ZnSrAs2 (Imm2) / r²SCAN+rVV10 / magnetic moment 0.00 μB per formula unit